Simulation summary

Within r2SCAN+rVV10, Li2Pb5Cl12 (C2/m) is found to have a nearest-neighbour Li–Cl distance of 2.41 Å and a nearest-neighbour Pb–Cl distance of 2.79 Å. Within r2SCAN+U, TlMo(AsO<sub>4</sub>)<sub>2</sub> (P-1, triclinic) is found to have a nearest-neighbour As–O distance of 1.63 Å, a nearest-neighbour Mo–O distance of 1.92 Å and a nearest-neighbour Tl–O distance of 3.01 Å.